Simulation summary

triclinic Cs1 O18 P6 V1 Zn1 (space group #1) | r²SCAN+U | elastic stiffness constant C45 1.7 GPa | elastic stiffness constant C46 -0.9 GPa | elastic stiffness constant C56 5.7 GPa
tetragonal Ba2 Cu3 Mg1 Sn4 (space group #115) | r2SCAN | elastic stiffness constant C11 92.3 GPa | elastic stiffness constant C12 32.8 GPa | elastic stiffness constant C13 42.2 GPa | elastic stiffness constant C33 83.2 GPa | elastic stiffness constant C44 38.2 GPa | elastic stiffness constant C66 31.8 GPa
MnHfSe3 (space group Ama2) | r²SCAN+rVV10 (remark: elastically unstable) | elastic stiffness constant C11 98.2 GPa | elastic stiffness constant C12 13.6 GPa | elastic stiffness constant C13 30.7 GPa | elastic stiffness constant C22 39.0 GPa | elastic stiffness constant C23 10.5 GPa | elastic stiffness constant C33 83.4 GPa
FeMo2S4 (space group C2/c) | r2SCAN | elastic stiffness constant C46 17.3 GPa
orthorhombic Cr1 Rh2 Ti3 (space group #65) | r2SCAN | elastic stiffness constant C11 303 GPa | elastic stiffness constant C12 165 GPa | elastic stiffness constant C13 134 GPa | elastic stiffness constant C22 316 GPa | elastic stiffness constant C23 128 GPa | elastic stiffness constant C33 335 GPa
monoclinic C3 Nb2 Y2 (space group #12) | r2SCAN | elastic stiffness constant C46 6.7 GPa
monoclinic Y5 Zr1 (space group #8) | r2SCAN | elastic stiffness constant C46 0.9 GPa
C12H7BrN2O2S (space group P-1) | r²SCAN+rVV10 | elastic stiffness constant C44 7.6 GPa | elastic stiffness constant C55 6.1 GPa | elastic stiffness constant C66 6.4 GPa | elastic stiffness constant C14 -1.3 GPa | elastic stiffness constant C15 -2.4 GPa | elastic stiffness constant C16 3.7 GPa
orthorhombic Ba1 In6 La1 (space group #25) | r2SCAN | elastic stiffness constant C11 70.5 GPa | elastic stiffness constant C12 32.2 GPa | elastic stiffness constant C13 34.9 GPa | elastic stiffness constant C22 52.8 GPa | elastic stiffness constant C23 34.4 GPa | elastic stiffness constant C33 60.8 GPa
monoclinic In2 Mg3 Sr1 (space group #12) | r2SCAN | elastic stiffness constant C46 0.3 GPa
triclinic Mn1 Ni2 O6 Sb1 (space group #1) | r²SCAN+U | elastic stiffness constant C24 12.6 GPa | elastic stiffness constant C25 -10.1 GPa | elastic stiffness constant C26 -5.0 GPa | elastic stiffness constant C34 20.0 GPa | elastic stiffness constant C35 -11.0 GPa | elastic stiffness constant C36 0.8 GPa
orthorhombic Ag1 Au1 Ca2 (space group #38) | r2SCAN | elastic stiffness constant C11 71.1 GPa | elastic stiffness constant C12 36.1 GPa | elastic stiffness constant C13 42.0 GPa | elastic stiffness constant C22 52.4 GPa | elastic stiffness constant C23 35.2 GPa | elastic stiffness constant C33 66.7 GPa
rhombohedral Ga1 O3 Sc1 (space group #148) | r2SCAN | elastic stiffness constant C11 357 GPa | elastic stiffness constant C12 178 GPa | elastic stiffness constant C13 129 GPa | elastic stiffness constant C33 310 GPa | elastic stiffness constant C44 89.2 GPa | elastic stiffness constant C14 11.9 GPa
monoclinic C6 Sc3 Ta2 W1 (space group #12) | r2SCAN | elastic stiffness constant C46 18.1 GPa
tetragonal Ca1 Mg2 Rh2 (space group #127) | r2SCAN | elastic stiffness constant C11 152 GPa | elastic stiffness constant C12 57.6 GPa | elastic stiffness constant C13 57.1 GPa | elastic stiffness constant C33 124 GPa | elastic stiffness constant C44 36.3 GPa | elastic stiffness constant C66 41.8 GPa
tetragonal B4 Co4 Sm1 (space group #86) | r2SCAN | elastic stiffness constant C11 337 GPa | elastic stiffness constant C12 132 GPa | elastic stiffness constant C13 113 GPa | elastic stiffness constant C33 488 GPa | elastic stiffness constant C44 111 GPa | elastic stiffness constant C66 122 GPa